{"compound": "C2H8Br3CuNO", "space_group": "P-1", "method": "r²SCAN+rVV10", "total magnetic moment per atom [μ_B/atom]": 0.00}
{"compound": "orthorhombic MnAlF5", "space_group": "Immm", "system": "+2.4% biaxial strain in the (100) plane, other dimensions held", "method": "LDA", "total magnetic moment per atom [μ_B/atom]": 0.71}
{"compound": "VNiP", "space_group": "Pnma", "method": "r2SCAN", "total magnetic moment per atom [μ_B/atom]": 0.00}
{"compound": "tetragonal Mn2IrNi3Ga2", "space_group": "P-4m2", "method": "r2SCAN", "total magnetic moment per atom [μ_B/atom]": 1.14}
{"compound": "rhombohedral La2NiTiO6", "space_group": "R-3", "system": "(11-20) slab, 8.3 Å film", "method": "HSE06", "remark": "not the ground state", "total magnetic moment per atom [μ_B/atom]": 0.20}
{"compound": "orthorhombic CrAg3Te4", "space_group": "Ima2", "method": "mBEEF", "total magnetic moment per atom [μ_B/atom]": 0.32}
{"compound": "monoclinic HfV2O6", "space_group": "C2/m", "method": "r²SCAN+U", "total magnetic moment per atom [μ_B/atom]": 0.00}
{"compound": "tetragonal LaMnFeSi2", "space_group": "I-4m2", "method": "HSE06", "total magnetic moment per atom [μ_B/atom]": 1.31}
{"compound": "trigonal LaGaAl", "space_group": "P3m1", "method": "r2SCAN", "total magnetic moment per atom [μ_B/atom]": 0.00}
{"compound": "triclinic CsHg2PuCl8", "space_group": "P-1", "method": "r²SCAN+rVV10", "total magnetic moment per atom [μ_B/atom]": 0.42}
{"compound": "NbMn2Pt", "space_group": "P4/mmm", "method": "r2SCAN", "total magnetic moment per atom [μ_B/atom]": 1.24}
{"compound": "monoclinic Ca3LaFe8As8", "space_group": "C2/m", "method": "r2SCAN", "total magnetic moment per atom [μ_B/atom]": 0.01}
{"compound": "orthorhombic La6Zn5In", "space_group": "Cmmm", "method": "r2SCAN", "total magnetic moment per atom [μ_B/atom]": 0.00}
{"compound": "orthorhombic VSb", "space_group": "Pmma", "method": "r²SCAN+rVV10", "total magnetic moment per atom [μ_B/atom]": 0.05}
{"compound": "rhombohedral ZnNi3O7", "space_group": "R-3", "method": "r²SCAN+U", "total magnetic moment per atom [μ_B/atom]": 0.00}
{"compound": "Ca2Y2O5", "space_group": "Cmce", "method": "HSE06", "total magnetic moment per atom [μ_B/atom]": 0.00}